First-principles data

TaPd8Al2 (space group Immm, No. 71)
functional: r2SCAN
bulk modulus K: 181 GPa

K2MgInCl6 (space group R-3m, No. 166)
functional: r²SCAN+rVV10
cell volume per atom: 29.4 Å^3/atom

film of Fm-3m BaF2(111) on P21/m HfSe3(001)
functional: r²SCAN+rVV10
separation work: 0.291 J/m^2
shortest interfacial contact distance: 3.24 Å
dipole potential step across the interface: -0.0372 eV

Rb2WCl2F4 (space group C2/m, No. 12)
functional: r²SCAN+U
Neel temperature: 1.3 K
T_MFA: 1.9 K
Curie–Weiss temperature: -1.3 K
total magnon bandwidth W_mag: 0.63 meV
speed of the fastest magnons: 0.39 km s⁻¹
minimum spin-wave velocity: 0.16 km s⁻¹

BiInSe (space group Pnma, No. 62)
functional: G₀W₀@r²SCAN
G0W0 Fermi surface complexity factor for electrons: 2
smallest principal electron effective mass (G₀W₀): 0.10 m0
G₀W₀ conduction-band effective mass in the heavy-mass direction: 0.22 m0
assured electron complexity factor (G0W0): 2
assured electron density-of-states effective mass (G0W0): 0.22 m0

film of Pm-3m TiIr3(100) on P42/nmc HfO2(001)
functional: r²SCAN+rVV10
shortest interfacial contact distance: 1.93 Å
dipole potential step across the interface: 0.72 eV

Cs2HgPu3O12 (space group C2/m, No. 12)
functional: r2SCAN
E_above_hull: 46 meV per atom
cohesive energy Ec: 4.74 eV per atom
volumetric mass density: 7.08 g cm⁻³
spin-orbit-corrected formation energy per atom: -2.297 eV per atom

La3In5 (space group Cmcm, No. 63), neutral In vacancy (V_In), site 4c at 0 0.52 0.25, In-rich
functional: r2SCAN
E_f: 1.29 eV

Ti3MoCo2, (101) surface slab, about 9 Å thick ({310} on the underlying cubic axes)
functional: HSE06
mean density of states in a window of roughly ±0.2 eV centred on EF: 0.562 states/eV per atom

Ca4Ti4O11 (space group Pm)
functional: r²SCAN+U
shear modulus G: 71.6 GPa
Young modulus: 184 GPa
Poisson's ratio (μ): 0.28
volumetric mass density: 3.88 g cm⁻³
bulk modulus: 142 GPa
Ranganathan–Ostoja-Starzewski anisotropy index: 0.25

CdGeI4 (space group C2/m, No. 12), at 8 GPa
functional: HSE06
calculated direct band gap: 2.468 eV

BaIn2Si3O10 (space group P21/m, No. 11), at 300 K
functional: r2SCAN
lattice contribution to the thermal conductivity parallel to a: 3.8 W/(m·K)
κL along b: 3.1 W/(m·K)
lattice thermal conductivity κl in the c direction: 4.5 W/(m·K)

MnSn2O2Br2 (space group C2/m)
functional: r²SCAN+U+rVV10 shifted to the HSE06 gap
photon energy at which the direct absorption coefficient reaches 1 μm⁻¹: 3.00 eV
calculated energy difference ΔE (absorption onset minus band gap): 0.24 eV
photon energy at which the direct absorption coefficient reaches 10 μm⁻¹: 3.56 eV
direct absorption coefficient at 589 nm: 0.00 per μm
ideal solar cell efficiency η (thickness L = 0.5 μm, direct absorption): 4.2 %

VPd7 (space group I4/mmm, No. 139), +2% uniaxial strain along [110]
functional: PBEsol
remark: without LO-TO splitting
ω_max(Γ): 231 cm⁻¹

C12H17KO (space group P21, No. 4)
functional: r²SCAN+rVV10
mean K Bader volume: 20.9 Å³
mean H Bader volume: 7.3 Å³
mean C Bader volume: 9.6 Å³
mean O Bader volume: 15.8 Å³

TlAcOBr2 (space group P4/nmm, No. 129)
functional: HSE06
calculated electronic band gap: 2.76 eV